SrZn$_2$P$_2$ [P-3m1, no. 164] | revTPSS | unit cell volume 101.3 Å³ | number of atoms in the cell 5 | volume per atom 20.27 Å³
HfTiNbMn$_3$ [I4/mmm, no. 139] | PBEsol | unit cell volume (24 atoms) 335.5 Å³
SrInP [Pnma, no. 62] | r²SCAN+rVV10 | unit cell volume 327.7 Å³ | number of atoms in the cell 12 | volume per atom 27.31 Å³
KPd$_3$Bi$_4$ [P-3m1, no. 164] | r²SCAN+rVV10 | unit cell volume (Z = 1) 212.5 Å³
In4As3S [I-42m] | r²SCAN+rVV10 | unit cell volume (Z = 2) 458.1 Å³ | volume per atom 28.63 Å³
InSnTe$_2$ [P4/mmm, no. 123] | TPSS | unit cell volume (4 atoms) 126.2 Å³
ilmenite-type MgGeO$_3$ [R-3, no. 148] | PBE | unit cell volume (hexagonal axes, 30 atoms) 309.6 Å³
TiRh$_2$Cu [P4/mmm, no. 123] | r2SCAN | unit cell volume 53.72 Å³ | number of atoms in the cell 4 | volume per atom 13.43 Å³
In3AlN3P [P3m1] | r²SCAN+SOC | unit cell volume (Z = 1) 130.9 Å³
WRuIrRh [Pmmm] | HSE06 | unit cell volume (4 atoms) 55.91 Å³ | volume per atom 13.98 Å³
Sr$_2$CN$_2$Cl$_2$ [C2/m, no. 12] | MACE-MPA-0 (machine-learned potential) | unit cell volume (Z = 2) 302.7 Å³ | volume per atom 21.62 Å³
TlCoScCl$_6$ [C2, no. 5] | r²SCAN+U+rVV10 | unit cell volume (Z = 2) 492.8 Å³ | volume per atom 27.38 Å³
Ba$_2$IrS$_6$ [Fm-3m, no. 225] | PBEsol | unit cell volume (36 atoms) 763.2 Å³
CuBiF$_4$ [Cmmm, no. 65] | PBE | unit cell volume (12 atoms) 194.0 Å³ | volume per atom 16.17 Å³
wurtz-stannite Ag$_2$CdSiS$_4$ | r²SCAN+rVV10 | unit cell volume (Z = 2) 350.1 Å³ | volume per atom 21.88 Å³
NiAgSnSb [Pmn21] | PBE | unit cell volume (Z = 2) 159.9 Å³ | volume per atom 19.99 Å³
diamond-cubic Ge [Fd-3m] | GFN1-xTB (tight binding) | unit cell volume (8 atoms) 195.1 Å³ | volume per atom 24.39 Å³
InAl2As3 [I-4m2] | LDA | unit cell volume 288.3 Å³ | number of formula units Z 2
LaNi$_2$In [Pmma, no. 51] | PBEsol | unit cell volume 149.7 Å³ | number of atoms in the cell 8 | volume per atom 18.71 Å³
HfVF6 [Fm-3m] | WC | unit cell volume 523.3 Å³ | number of formula units Z 4
Y$_2$GaSi [Pm, no. 6] | HSE06 | unit cell volume (4 atoms) 91.20 Å³ | volume per atom 22.80 Å³
ScBe4C2N [R3m] | r2SCAN | unit cell volume (hexagonal axes, Z = 3) 190.6 Å³
HgZnSSe [P3m1] | PBEsol | unit cell volume 191.1 Å³ | number of formula units Z 2 | volume per atom 23.89 Å³
SiS2 [C2] | r2SCAN | unit cell volume 665.5 Å³ | number of formula units Z 8